First-principles data

SrOs2O6 (P-31m) by r2SCAN-L => unit cell volume (9 atoms) 126.6 Å³, volume per atom 14.06 Å³